DFT results

With r2SCAN+rVV10, we obtain for BiAlSeCl<sub>4</sub> [#82] (300 K) an intragranular κ<sub>lat</sub> along the a axis (grain size 100 nm) of 0.29 W/mK, a lattice thermal conductivity along the b axis within a single 100 nm grain of 0.29 W/mK and a c-axis κ<sub>ph</sub> within one 100 nm crystallite of 0.25 W/mK.

Calculations on BaCa<sub>2</sub>As<sub>2</sub> [#164] (600 K) with r2SCAN+rVV10 yield an intragranular κ<sub>lat</sub> along the a axis (grain size 100 nm) of 1.4 W/mK, a lattice thermal conductivity along the b axis within a single 100 nm grain of 1.4 W/mK and a c-axis κ<sub>ph</sub> within one 100 nm crystallite of 1.0 W/mK.

Calculations on copper(II) tantalate [#2] (300 K) with r2SCAN meta-GGA yield an intragranular κ<sub>lat</sub> along the a axis (grain size 100 nm) of 8.2 W/mK, a lattice thermal conductivity along the b axis within a single 100 nm grain of 6.6 W/mK and a c-axis κ<sub>ph</sub> within one 100 nm crystallite of 6.0 W/mK.

Calculations on calcite-type FeBO3 [R-3c] (at 300 K) with r2SCAN+U yield an intragranular κ<sub>lat</sub> along the a axis (grain size 100 nm) of 12 W/mK, a lattice thermal conductivity along the b axis within a single 100 nm grain of 12 W/mK and a c-axis κ<sub>ph</sub> within one 100 nm crystallite of 10 W/mK.

Calculations on IrSiTe [#14] (600 K) with r2SCAN meta-GGA yield an intragranular κ<sub>lat</sub> along the a axis (grain size 100 nm) of 6.4 W/mK, a lattice thermal conductivity along the b axis within a single 100 nm grain of 8.3 W/mK and a c-axis κ<sub>ph</sub> within one 100 nm crystallite of 7.3 W/mK.

Calculations on CdBeS<sub>2</sub> [#26] (600 K) with r2SCAN meta-GGA yield an intragranular κ<sub>lat</sub> along the a axis (grain size 100 nm) of 4.2 W/mK, a lattice thermal conductivity along the b axis within a single 100 nm grain of 2.0 W/mK and a c-axis κ<sub>ph</sub> within one 100 nm crystallite of 2.1 W/mK.

With r2SCAN meta-GGA, we obtain for ilmenite sodium antimonate (600 K) an intragranular κ<sub>lat</sub> along the a axis (grain size 100 nm) of 4.3 W/mK, a lattice thermal conductivity along the b axis within a single 100 nm grain of 4.3 W/mK and a c-axis κ<sub>ph</sub> within one 100 nm crystallite of 1.3 W/mK.

Calculations on rubidium copper trichloride [#15] (300 K) with r2SCAN+rVV10 yield an intragranular κ<sub>lat</sub> along the a axis (grain size 100 nm) of 0.49 W/mK, a lattice thermal conductivity along the b axis within a single 100 nm grain of 0.43 W/mK and a c-axis κ<sub>ph</sub> within one 100 nm crystallite of 0.69 W/mK.

With r2SCAN+rVV10, we obtain for BaRuCl6 [C2/c] (at 300 K) an intragranular κ<sub>lat</sub> along the a axis (grain size 100 nm) of 0.93 W/mK, a lattice thermal conductivity along the b axis within a single 100 nm grain of 0.62 W/mK and a c-axis κ<sub>ph</sub> within one 100 nm crystallite of 0.72 W/mK.

With r2SCAN+rVV10, we obtain for Na<sub>3</sub>ScBr<sub>6</sub> [#163] (300 K) an intragranular κ<sub>lat</sub> along the a axis (grain size 100 nm) of 0.43 W/mK, a lattice thermal conductivity along the b axis within a single 100 nm grain of 0.43 W/mK and a c-axis κ<sub>ph</sub> within one 100 nm crystallite of 0.55 W/mK.

Calculations on BaGeS2 [P21/c] (at 300 K) with r2SCAN+rVV10 yield an intragranular κ<sub>lat</sub> along the a axis (grain size 100 nm) of 1.0 W/mK, a lattice thermal conductivity along the b axis within a single 100 nm grain of 0.50 W/mK and a c-axis κ<sub>ph</sub> within one 100 nm crystallite of 1.1 W/mK.

With r2SCAN meta-GGA, we obtain for SrMgP<sub>3</sub>O<sub>2</sub>N<sub>5</sub> [#14] (600 K) an intragranular κ<sub>lat</sub> along the a axis (grain size 100 nm) of 2.2 W/mK, a lattice thermal conductivity along the b axis within a single 100 nm grain of 2.0 W/mK and a c-axis κ<sub>ph</sub> within one 100 nm crystallite of 1.8 W/mK.

Calculations on AgCd<sub>2</sub>GaTe<sub>4</sub> [#121] (300 K) with r2SCAN+rVV10 yield an intragranular κ<sub>lat</sub> along the a axis (grain size 100 nm) of 1.2 W/mK, a lattice thermal conductivity along the b axis within a single 100 nm grain of 1.2 W/mK and a c-axis κ<sub>ph</sub> within one 100 nm crystallite of 1.1 W/mK.

Calculations on ordered AgIn<sub>0.5</sub>Ga<sub>0.5</sub>S<sub>2</sub> [#82] (300 K) with r2SCAN meta-GGA yield an intragranular κ<sub>lat</sub> along the a axis (grain size 100 nm) of 0.67 W/mK, a lattice thermal conductivity along the b axis within a single 100 nm grain of 0.67 W/mK and a c-axis κ<sub>ph</sub> within one 100 nm crystallite of 0.60 W/mK.

Calculations on Cd<sub>3</sub>Te<sub>2</sub>Se [#9] (300 K) with r2SCAN+rVV10 yield an intragranular κ<sub>lat</sub> along the a axis (grain size 100 nm) of 1.7 W/mK, a lattice thermal conductivity along the b axis within a single 100 nm grain of 1.6 W/mK and a c-axis κ<sub>ph</sub> within one 100 nm crystallite of 1.7 W/mK.

With r2SCAN meta-GGA, we obtain for NaErS<sub>2</sub> [#166] (600 K) an intragranular κ<sub>lat</sub> along the a axis (grain size 100 nm) of 2.2 W/mK, a lattice thermal conductivity along the b axis within a single 100 nm grain of 2.2 W/mK and a c-axis κ<sub>ph</sub> within one 100 nm crystallite of 0.69 W/mK.

With r2SCAN meta-GGA, we obtain for Ca<sub>2</sub>PtN<sub>2</sub> [#139] (600 K) an intragranular κ<sub>lat</sub> along the a axis (grain size 100 nm) of 2.8 W/mK, a lattice thermal conductivity along the b axis within a single 100 nm grain of 2.8 W/mK and a c-axis κ<sub>ph</sub> within one 100 nm crystallite of 3.8 W/mK.

Calculations on ThNI [P4/nmm] (at 600 K) with r2SCAN+rVV10 yield an intragranular κ<sub>lat</sub> along the a axis (grain size 100 nm) of 4.7 W/mK, a lattice thermal conductivity along the b axis within a single 100 nm grain of 4.7 W/mK and a c-axis κ<sub>ph</sub> within one 100 nm crystallite of 0.42 W/mK.

Calculations on Ni4Ta2O9 [P-3c1] (at 300 K) with r2SCAN+U yield an intragranular κ<sub>lat</sub> along the a axis (grain size 100 nm) of 4.7 W/mK, a lattice thermal conductivity along the b axis within a single 100 nm grain of 4.7 W/mK and a c-axis κ<sub>ph</sub> within one 100 nm crystallite of 3.8 W/mK.

With r2SCAN meta-GGA, we obtain for dolomite calcium magnesium carbonate [#148] (600 K) an intragranular κ<sub>lat</sub> along the a axis (grain size 100 nm) of 3.3 W/mK, a lattice thermal conductivity along the b axis within a single 100 nm grain of 3.3 W/mK and a c-axis κ<sub>ph</sub> within one 100 nm crystallite of 2.6 W/mK.

With r2SCAN meta-GGA, we obtain for MgIn2TiO6 [R3] (at 300 K) an intragranular κ<sub>lat</sub> along the a axis (grain size 100 nm) of 4.6 W/mK, a lattice thermal conductivity along the b axis within a single 100 nm grain of 4.6 W/mK and a c-axis κ<sub>ph</sub> within one 100 nm crystallite of 4.4 W/mK.

With r2SCAN meta-GGA, we obtain for Y<sub>4</sub>GeO<sub>8</sub> [#62] (600 K) an intragranular κ<sub>lat</sub> along the a axis (grain size 100 nm) of 1.4 W/mK, a lattice thermal conductivity along the b axis within a single 100 nm grain of 2.1 W/mK and a c-axis κ<sub>ph</sub> within one 100 nm crystallite of 2.0 W/mK.

With r2SCAN+rVV10, we obtain for InGeS<sub>3</sub> [#162] (300 K) an intragranular κ<sub>lat</sub> along the a axis (grain size 100 nm) of 4.2 W/mK, a lattice thermal conductivity along the b axis within a single 100 nm grain of 4.2 W/mK and a c-axis κ<sub>ph</sub> within one 100 nm crystallite of 0.87 W/mK.